{"formula": "rhombohedral Li3Cr2Os3O12", "sg": "R3, no. 146", "xc": "DFT-r2SCAN", "conventional cell volume (hexagonal axes, Z = 3) [Å³]": 586.8, "volume per atom [Å³]": 9.780}
{"formula": "1T-germanium diiodide", "xc": "r²SCAN+D4", "conventional cell volume [Å³]": 108.7, "number of formula units Z": 1}
{"formula": "rhombohedral Zn2SnSiO6", "sg": "R3, no. 146", "xc": "rigid-ion Morse (force field)", "conventional cell volume (hexagonal axes) [Å³]": 295.9, "number of formula units Z": 3}
{"formula": "tetragonal Li2ZnSiS4", "sg": "I-4, no. 82", "xc": "r²SCAN+rVV10", "conventional cell volume [Å³]": 305.4, "number of formula units Z": 2, "volume per atom [Å³]": 19.09}
{"formula": "hexagonal YAuSi", "sg": "P-62m, no. 189", "xc": "DFT-r2SCAN", "conventional cell volume (9 atoms) [Å³]": 176.5}
{"formula": "tetragonal ordered AlAs0.4Sb0.6", "sg": "I-4m2, no. 119", "xc": "DFT-r2SCAN", "conventional cell volume [Å³]": 533.9, "number of atoms in the cell": 20, "volume per atom [Å³]": 26.69}
{"formula": "rhombohedral ScBiAl2O6", "sg": "R3, no. 146", "xc": "PET-OMat-S (machine-learned potential)", "conventional cell volume (hexagonal axes, 30 atoms) [Å³]": 321.1, "volume per atom [Å³]": 10.70}
{"formula": "Ru7RhNi2", "sg": "P3m1", "xc": "PET-OMat-S (machine-learned potential)", "conventional cell volume [Å³]": 133.1, "number of formula units Z": 1}
{"formula": "monoclinic MnScTiO4", "sg": "C2/c, no. 15", "xc": "r²SCAN+U", "conventional cell volume (Z = 4) [Å³]": 336.0, "volume per atom [Å³]": 12.00}
{"formula": "CoCuSn8", "sg": "C222", "xc": "SevenNet-l3i5 (machine-learned potential)", "conventional cell volume [Å³]": 474.9, "number of atoms in the cell": 20}
{"formula": "LaTaN2S", "sg": "P4mm", "xc": "vdW-DF-cx", "conventional cell volume (Z = 1) [Å³]": 88.03}
{"formula": "tetragonal AgCuCdSnTe4", "sg": "I-4, no. 82", "xc": "DFT-r2SCAN", "conventional cell volume [Å³]": 512.3, "number of atoms in the cell": 16, "volume per atom [Å³]": 32.02}
{"formula": "monoclinic Pt4CoCu5", "sg": "C2/m, no. 12", "xc": "DFT-PBEsol", "conventional cell volume [Å³]": 257.7, "number of formula units Z": 2, "volume per atom [Å³]": 12.89}
{"formula": "rhombohedral V2CuC", "sg": "R-3m, no. 166", "xc": "DFT (LDA)", "conventional cell volume (hexagonal axes) [Å³]": 130.5, "number of formula units Z": 3, "volume per atom [Å³]": 10.88}
{"formula": "monoclinic MgCdZnTe3", "sg": "C2, no. 5", "xc": "DFT-PBEsol", "conventional cell volume (12 atoms) [Å³]": 381.3}
{"formula": "tetragonal Mg2LaCu2", "sg": "I4/mmm, no. 139", "xc": "DFT-HSE06", "conventional cell volume (10 atoms) [Å³]": 215.9, "volume per atom [Å³]": 21.59}
{"formula": "Fe2MoTe6", "sg": "C2/m", "xc": "r²SCAN+rVV10", "conventional cell volume [Å³]": 426.3, "number of formula units Z": 2}
{"formula": "rhombohedral NbZrSnSe6", "sg": "R3, no. 146", "xc": "rVV10", "conventional cell volume (hexagonal axes) [Å³]": 705.9, "number of atoms in the cell": 27}
{"formula": "tetragonal Sr5Ga", "sg": "P4/mmm, no. 123", "xc": "DFT-PBEsol", "conventional cell volume [Å³]": 260.0, "number of atoms in the cell": 6, "volume per atom [Å³]": 43.33}
{"formula": "rhombohedral Mg3Be2Se4Te", "sg": "R3m, no. 160", "xc": "DFT-HSE06", "conventional cell volume (hexagonal axes, 30 atoms) [Å³]": 710.1}
{"formula": "VTa", "sg": "R-3m", "xc": "DFT-PBEsol", "conventional cell volume (hexagonal axes, Z = 3) [Å³]": 96.25}
{"formula": "hexagonal SrIn2N2", "sg": "P63/mmc, no. 194", "xc": "DFT-PBEsol", "conventional cell volume (10 atoms) [Å³]": 172.5}
{"formula": "rhombohedral LiBiF4", "sg": "R-3m, no. 166", "xc": "DFT (LDA)", "conventional cell volume (hexagonal axes) [Å³]": 229.5, "number of formula units Z": 3, "volume per atom [Å³]": 12.75}
{"formula": "Sr4BiSbBr2", "sg": "P21/m", "xc": "DFT-PBEsol", "conventional cell volume (16 atoms) [Å³]": 574.9}